- SiO glass (atomic ratio Si:O = 90:10, 2.385 g/cc): r²SCAN+rVV10 (remark: a learned potential made the glass) Young's modulus 114.763 GPa, average distance between bonded atoms 2.274 angstrom, E_form -0.153 eV/atom, pressure 1.462 GPa
- amorphous C84H16 at 2.822 g/cm³: r²SCAN+rVV10 (remark: a learned potential made the glass) Young's modulus 540.068 GPa, average coordination number 3.605, average distance between bonded atoms 1.506 angstrom, E_form 0.461 eV/atom, pressure 15.074 GPa